{"formula": "NbRhAu", "sg": "I4mm", "xc": "MACE-MPA-0 (machine-learned potential)", "conventional cell volume (Z = 2) [Å³]": 100.7, "volume per atom [Å³]": 16.78}
{"formula": "HfTiVTe6", "sg": "P3m1", "xc": "rev-vdW-DF2", "conventional cell volume [Å³]": 243.2, "number of formula units Z": 1, "volume per atom [Å³]": 27.02}
{"formula": "WSTe", "sg": "P-6m2", "xc": "rVV10", "conventional cell volume [Å³]": 133.5, "number of atoms in the cell": 6, "volume per atom [Å³]": 22.25}
{"formula": "orthorhombic hydrogen chloride", "xc": "r2SCAN", "conventional cell volume (8 atoms) [Å³]": 160.1}
{"formula": "LaFeTe3", "sg": "Pm-3m", "xc": "LDA", "remark": "doubtful", "conventional cell volume [Å³]": 128.7, "number of atoms in the cell": 5}
{"formula": "Hf6CuTe2", "sg": "P-62m", "xc": "PBEsol", "conventional cell volume (Z = 1) [Å³]": 181.3}
{"formula": "Au2TiAl", "sg": "Fm-3m", "xc": "r2SCAN", "conventional cell volume [Å³]": 263.5, "number of formula units Z": 4, "volume per atom [Å³]": 16.47}
{"formula": "GeSiTe3", "sg": "F-43m", "xc": "PBE", "conventional cell volume [Å³]": 4504, "number of atoms in the cell": 80}